Simulation summary

Formula	Space group	System	experiment	Theory	Remark	Result
SrLu2O4 (strontium lutetium oxide)	Cmcm	V_{O} migration, ion charge: -2, path: the easiest that leads in all three directions	-	r2SCAN on a learned potential's paths	-	energy barrier for 3D migration 1.61 eV
delafossite cuprous aluminate	R-3m	+1.6% uniaxial strain along [11-20]	-	r2SCAN	-	mean transverse strain ε_trans -0.269 %
K3InSe3	C2/m	-	-	r2SCAN+rVV10	-	ΔE_hull 6 meV/atom; cohesive energy E_c 3.17 eV/atom; crystal density 3.30 g/cm3
LiSc2CuGaH	P4/nmm	-	-	r2SCAN	-	net magnetization 0.00 μ_B/atom
NbWMn4	F-43m	double counting: fixed, bands: r2scan, kelvin: 600	-	r2SCAN+DMFT at 600 K with a fixed double counting, paramagnetic	-	DMFT spectral gap in the paramagnetic state 0.0 eV
TaP(103) (I41md) on top of YSi2(103) (I41/amd)	-	-	-	r2SCAN+rVV10	-	work of interfacial separation 1.92 J m-2; d_min (film–substrate) 2.31 Å; work function of TaP minus that of YSi2 0.58 eV
Nb3Zn3N	Fd-3m	-	-	r2SCAN	-	N(E_F) 0.58 per eV per atom
HfTiN	Cmmm	-	-	r2SCAN	-	formation enthalpy -1.39 eV/atom
Mg3ZnO4	Cm	1s core orbital of oxygen, reference: IrO2, in space group 136	-	r2SCAN	-	E_B measured from E_VBM 528.29 eV; core-level shift (CLS) -1.71 eV; initial-state shift -3.94 eV; final-state contribution to the core-level shift 2.23 eV
SrNi3(CO3)4	R32	-	-	r2SCAN+U	-	V_zz(Sr) -5.32 ×10²¹ V/m²; EFG asymmetry parameter η at the Sr site 0.00; size of the Sr NMR quadrupolar coupling C_Q 39.2 MHz; Sr NQR frequency ν_NQR (highest line) 6.54 MHz; V_zz(Ni) 1.09 ×10²¹ V/m²; EFG asymmetry parameter η at the Ni site 0.04
GdFeO3-type SRO	-	-	saturation moment per atom = 0.32 μB	r2SCAN	-	net magnetization 0.40 μ_B/atom
Sc4GeS3	I4/mmm	-	-	HSE06	-	computed energy gap 0.00 eV
CsRb2CdH5	I4/mcm	Ba on Cs's site	-	r2SCAN with HSE06 band edges	-	unpaired electron count at charge +1 0.00; unpaired electron count at charge 0 1
Au8Zn2Sn	C2/m	-	-	r2SCAN	-	atomic volume 17.6 Å3/atom
TaRhSi	Pnma	-	-	r2SCAN	-	bulk elastic modulus 256 GPa
pyrite-type CdSe2	Pa-3	-	-	Boltzmann equation in r2SCAN+rVV10	-	wave-like tunneling fraction of the lattice thermal conductivity at 300 K from the Boltzmann transport equation with r2SCAN 13.01 %; anisotropy factor κ_lat(max)/κ_lat(min) at T = 300 K from the BTE with the r2SCAN meta-GGA 1.00; smallest principal value of the lattice thermal conductivity tensor at 300 K from r²SCAN with van der Waals interactions 1.71 W/m-K; mean phonon Γ/ω at 300 K (r2SCAN BTE) 4.30 %; Tr(κ_L)/3 at 300 K from DFT (r2SCAN) and the Boltzmann transport equation 1.71 W/m-K
AlIn4P4Sb	P1	-	-	PBEsol	doubtful	average electronic part of the relative permittivity 11.86; orientationally averaged refractive index in the long-wavelength limit 3.443
GdOH	R-3m	-	-	mTASK	-	net magnetization 2.33 μ_B/atom
zincospiroffite (Zn2Te3O8)	-	-	-	r2SCAN	-	crystal density 5.54 g/cm3; formation energy ΔE_cp relative to the most competing phases -15 meV/atom; cohesive energy E_c 3.78 eV/atom
C20H24N4O6	P-1	-	-	r2SCAN+rVV10	-	electron effective mass m_n* (density of states) 11 m₀; N_C (300 K) 8.6e+20 per cm³; E_CB2 − E_CB1 0.56 eV; valence-band hole effective mass 13 m₀; DOS effective mass m*_DOS (holes) 12 m₀; effective DOS N_v (T = 300 K) 1.1e+21 per cm³
TaRh2	Cmcm	-2.4% biaxial strain in the (010) plane	-	r2SCAN+SOC	-	N(E) within ~0.2 eV of E_F 0.645 states/eV per atom; strain energy E_s 21.77 meV/atom; average in-plane normal stress (+ tensile, − compressive) -9.853 GPa
CoPtGe4(11-20) surface	R-3m	6.1 Å film	-	r2SCAN	-	N(E) within ~0.2 eV of E_F 0.564 states/eV per atom
YPd2Zn4	P42/mnm	-	-	r2SCAN	-	plasma frequency 5.23 eV; Fermi velocity v_F (rms) 7.22 ×10⁵ m/s; ρ_0λ product 13.6 ×10⁻¹⁶ Ω m²; ω_p,min 4.68 eV; ω_p,max 6.18 eV; ρλ along the most favorable axis 10.3 ×10⁻¹⁶ Ω m²
Ti3Pt2Si3	Cmcm	-	-	r2SCAN	-	plasma frequency 2.78 eV; Fermi velocity v_F (rms) 2.87 ×10⁵ m/s; ρ_0λ product 19.5 ×10⁻¹⁶ Ω m²; ω_p,min 2.54 eV; ω_p,max 3.20 eV; ρλ along the most favorable axis 15.8 ×10⁻¹⁶ Ω m²
FrRb2Br3	P-3m1	-	-	SG4	doubtful: it includes the strain energy of another functional's geometry	formation enthalpy -1.75 eV/atom
Kr	P63/mmc	at 4 GPa	-	LDA (VWN)	-	direction-averaged hole mass m_h (harmonic mean) 1.249 m₀
WO3 (tungsten(VI) oxide)	Cmcm	-	-	r2SCAN with spin–orbit coupling	-	intrinsic Seebeck coefficient at 900 K -592 μV K⁻¹
RbCuMnS2	I-4m2	-	-	r2SCAN	-	formation enthalpy -1.04 eV/atom
Sr2MgIn3	Cm	-	-	r2SCAN	metallic, and in good metals electrons carry most of the heat	electronic heat conductivity λ_e at 300 K by the Wiedemann–Franz–Lorenz law 19 W/m-K; B/G 1.46; compressional wave velocity 3.74 km s⁻¹; transverse sound velocity 2.24 km s⁻¹; mean sound speed 2.48 km s⁻¹; Debye temp. 237 K; theoretical minimum κ_L 0.47 W/m-K
SrRhBi2	Immm	-	-	r2SCAN+rVV10	-	ε_2^inter(0.5 eV) 47; ε_2^inter(0.75 eV) 32; ε_2^inter(1 eV) 27; ε_2^inter(1.25 eV) 20; ε_2^inter(1.5 eV) 18; ε_2^inter(2 eV) 15
CsY(SeO3)2	Pa-3	-	-	r2SCAN	-	V_zz(Cs) -7.22 ×10²¹ V/m²; EFG asymmetry parameter η at the Cs site 0.00; size of the Cs NMR quadrupolar coupling C_Q 0.598 MHz; Cs NQR frequency ν_NQR (highest line) 0.128 MHz; V_zz(Y) 3.68 ×10²¹ V/m²; EFG asymmetry parameter η at the Y site 0.00
Ni3C	R-3c	Re substituting for Ni, 1 in 24	-	HSE06	-	N(E) within ~0.4 eV of E_F 0.324 states/eV per atom